When AuSi [Cmcm, no. 63] is calculated with r²SCAN, the conventional cell volume is 352.0 Å³, the number of atoms in the cell is 16 and the volume per atom is 22.00 Å³.

We ran r²SCAN on Cu2Ag4F9 [C2/c, no. 15] and found that its conventional cell volume is 838.8 Å³ and its number of formula units Z is 4.

We ran PET-OMat-S+D3(BJ) (machine-learned potential) on Zn4Be2Hg3Cd3S12 [Cm, no. 8] and found that its conventional cell volume is 1019 Å³ and its number of formula units Z is 2.

We ran PET-MAD-S 1.6 (machine-learned potential) on NbSiAs [P4/nmm, no. 129] and found that its conventional cell volume is 97.49 Å³, its number of atoms in the cell is 6 and its volume per atom is 16.25 Å³.

We ran MACE-MPA-0 (machine-learned potential) on yttrium oxyselenide (Y2O2Se) [I4/mmm, no. 139] and found that its conventional cell volume (10 atoms) is 179.3 Å³ and its volume per atom is 17.93 Å³.

When Sn2LaKO6 [Pmm2, no. 25] is calculated with r²SCAN, the conventional cell volume (Z = 1) is 133.8 Å³.

We ran r²SCAN+rVV10 on Hg7Cd16RhSe16S8 [P1] and found that its conventional cell volume (48 atoms) is 1305 Å³.

We ran OFR2 on TaBaO3 [Pm-3m, no. 221] and found that its conventional cell volume (Z = 1) is 67.83 Å³.

When Ti2WMoSi2Ge6 [C2, no. 5] is calculated with r²SCAN, the conventional cell volume is 361.0 Å³, the number of formula units Z is 2 and the volume per atom is 15.04 Å³.

We ran vdW-DF-cx on Rh3In [I4/mmm] and found that its conventional cell volume is 119.3 Å³, its number of atoms in the cell is 8 and its volume per atom is 14.92 Å³.

We ran GGA-PBEsol on Bi4Ni4Ti3 [I-42m, no. 121] and found that its conventional cell volume is 422.9 Å³ and its number of formula units Z is 2.

When AlCoGe [Pnma, no. 62] is calculated with GGA-PBEsol, the conventional cell volume (Z = 4) is 169.5 Å³ and the volume per atom is 14.12 Å³.